Computed values

| Compound | Symmetry | Case | Theory | Mean atomic volume [Å³ per atom] |
|---|---|---|---|---|
| Cs2NaTaTe4 | P42/nnm, #134 | - | r2SCAN+rVV10 | 41.7 |
| In2TiAlSb2P2 | P1, #1 | - | DFT-PBEsol | 27.2 |
| IrRu5 | Cmmm, #65 | biaxially strained by -1% in the (001) plane | DFT-r2SCAN | 13.6 |
| Ti10Sn7 | P-31m | - | DFT-r2SCAN | 19.1 |
| BiAgSeS | P3m1, #156 | - | DFT-HSE06 | 26.2 |
| Rb2ZrO3 | Cmcm | - | DFT-r2SCAN | 19.6 |
| TiW5Al2 | P-4m2, #115 | - | AM05 | 15.0 |
| ordered Li3Sb0.5As0.5 | P4/nmm, #129 | (2+2) SL | DFT-PBEsol | 15.8 |
| Sr2ZnGe2Si | P63/mmc, #194 | - | DFT-r2SCAN | 24.5 |
| FePoBr6 | P-1, #2 | - | r2SCAN+U+rVV10 | 32.0 |
| RbTl2HoCl6 | R3, #146 | - | r2SCAN+rVV10 | 32.2 |
| Zr5TcZn4 | P4/mmm | - | DFT-r2SCAN | 18.3 |
| CsCrMoF6 | C2/c | - | r2SCAN+U | 19.8 |
| TaMnIrTl | F-43m | - | DFT-r2SCAN | 15.9 |
| HfCuSi2 | P4/nmm, #129 | - | DFT-r2SCAN | 15.1 |
| Mg4GeSe5 | I4/m, #87 | - | DFT (LDA) | 20.1 |